DFT results

r²SCAN+rVV10 run on Pd₃As₂S₈ (P3̄m1) finished: ΔE_hull = 91 meV atom⁻¹, E_coh = 3.60 eV/atom, mass density = 3.93 g cm⁻³
r2SCAN run on Be2SnSiAs4 (I-4), at 300 K finished: 50% quantile of the κ_L-weighted phonon frequency distribution for a 100 nm grain size = 83 cm^-1, 90% quantile of the κ_L-weighted phonon frequency distribution for a 100 nm grain size = 169 cm^-1
SevenNet-0+D3(BJ) (machine-learned potential) run on AlBa₃O₄F (I4/mcm) finished: min. optical phonon freq. at Γ (imag. as negative) = 16.40 cm^-1
r2SCAN run on CaLa2Ni (Cmcm) finished: perceptual lightness L* = 80, redness (a*) = -1, b* coordinate in CIELAB colour space = 5, chroma (C*_ab) = 6
PBEsol run on Na3PuO4 (Fmmm), Ce substituting for Pu, 1 in 4 finished: unit cell dimension a = 6.615 Å, b lattice parameter = 9.589 Å, unit-cell parameter c = 13.25 Å, average distance from the impurity site to the 2 nearest atoms = 2.084 Å, atomic volume change ΔΩ/Ω_0 = 0.806 %
r²SCAN+rVV10 run on Cs₄B₂S₅ (Cm) finished: m_h* (∥ b) = 1.8 m_0, effective mass of holes at 16° to the bc-plane normal = 4.7 m_0, effective mass of holes at 16° to the c-axis = 6.3 m_0
HSE06 run on LiNiPaO4 (Imma) finished: calculated smallest direct band-gap energy E_g,dir = 4.60 eV, calculated E_g^SOC = 4.42 eV
r2SCAN run on Zn₂Au₂AgCa (P3̄m1) finished: elastic constant C11 = 147 GPa, elastic constant C12 = 82.9 GPa, elastic constant C13 = 49.5 GPa, elastic constant C33 = 70.7 GPa, elastic constant C44 = 28.3 GPa, elastic constant C14 = 2.7 GPa
HSE06 run on NiRhTi₂Sb₂ (R3m), P_Sb center (next to 3 Ni, 1 Rh and 6 Ti), 1 in 8 (remark: doubtful: the cells may be in different spin or electronic states, so their differences needn't come from the stated change) finished: average DOS within approximately ±0.4 eV of the Fermi level = 0.404 states/eV per atom
r2SCAN run on Pd₂TaGe₃ (Pnma) finished: formation energy from the elements = -0.3 eV/atom
rVV10 run on VSn4S6Se4 (P3m1) finished: min. optical phonon freq. at Γ (imag. as negative) = -109.5 cm^-1
r²SCAN+rVV10 run on Zr₂AsSe₆ (C2/m) finished: elastic constant C11 = 42.9 GPa, elastic constant C12 = 21.8 GPa, elastic constant C13 = 36.0 GPa, elastic constant C22 = 93.1 GPa, elastic constant C23 = 26.1 GPa, elastic constant C33 = 49.2 GPa
r²SCAN+U run on W₂NiLa₂Ra₂O₁₂ (R3̄m) finished: local magnetic moment on Ni = 1.70 μ_B
SevenNet-0 (machine-learned potential) run on Ni₃Mo (P6₃/mmc) finished: min. optical phonon freq. at Γ (imag. as negative) = 91.24 cm^-1
r2SCAN run on Al₈Sc₃La (P3m1) finished: compression modulus = 84 GPa
r²SCAN+rVV10 shifted to the HSE06 gap run on CuYCaTeSe₂ (Cmcm) finished: zero-frequency electronic refractive index = 2.69, high-frequency dielectric constant ε_∞ = 7.25, RI at 589 nm = 2.97, optical birefringence (λ → ∞) = 0.070, Δn at 589 nm = 0.083, lowest photon energy with direct absorption coefficient α_dir ≥ 1 μm⁻¹ = 2.32 eV
r2SCAN run on Co₅Ti (Cmmm) finished: average partial charge on titanium by Bader partitioning = 1.38 e, average partial charge on cobalt by Bader partitioning = -0.28 e
optB86b-vdW run on Ti₂ScN₂ (Immm) (remark: doubtful: it includes the strain energy of another functional's geometry) finished: formation energy from the elements = -1.7 eV/atom
r²SCAN shifted to the HSE06 gap run on CeKRbF₆ (P3̄1c) finished: real part of the refractive index at 589 nm with the electric field perpendicular to c = 1.45, refractive index at 589 nm for light polarized along c = 1.41
r²SCAN+U run on Mn₄Tb₂Ba₂O₁₁ (Ibam) finished: principal EFG component V_zz at the Ba site = -6.36 ×10²¹ V/m², EFG asymmetry (Ba) = 0.07, Ba NQCC (absolute value) = 36.3 MHz, highest ν_NQR(Ba) = 18.2 MHz
r²SCAN+rVV10 run on PaLiRbS₃ (Cmcm) finished: ΔE_hull = 0.0 meV atom⁻¹, E_coh = 4.87 eV/atom, mass density = 4.52 g cm⁻³, formation energy with SOC = -1.777 eV/atom
PBEsol+U+SOC run on In₃Y₂Ce (P4/mmm) finished: average DOS within approximately ±0.2 eV of the Fermi level = 1.658 states/eV per atom, max. atomic spin moment m_s = 0.639 μ_B, maximum magnitude of the site-projected orbital moment = 0.483 μ_B
r2SCAN run on Cr3Co3B8 (Pmm2) finished: Cr 3d orbital occupancy per atom = 5.2, centre of gravity of the occupied Cr 3d states with respect to the Fermi energy = -2.96 eV, Co 3d orbital occupancy per atom = 7.8, centre of gravity of the occupied Co 3d states with respect to the Fermi energy = -2.45 eV, B 2p orbital occupancy per atom = 2.6, centre of gravity of the occupied B 2p states with respect to the Fermi energy = -6.00 eV
HSE06 run on Mn₃Cd₂O₈ (C2/m), (110) slab, 15.1 Å film (remark: not the ground state) finished: surface energy per unit area = 1.1 J m⁻²